First-principles data

- TaNb2O6 (P42/mnm): PBEsol+DMFT largest local d moment surviving at long times in the paramagnet 0.197 μB, largest instantaneous d-shell magnetic moment 1.443 μB, quasiparticle mass enhancement factor m*/mb 1.233
- ScRh2Si (I4/mmm), (1 0 0)-oriented surface, 8.2 Å thick film: PBEsol+DMFT largest local d moment surviving at long times in the paramagnet 0.048 μB, largest instantaneous d-shell magnetic moment 1.174 μB, quasiparticle mass enhancement factor m*/mb 1.062